Computed values

formula & space group & method & average frequency of the IR-active modes [1/cm] \\
\hline
Ta2NiO6 & P321, No. 150 & derived from displacements and Berry phases for the dielectric response (r2SCAN+U) & 50 \\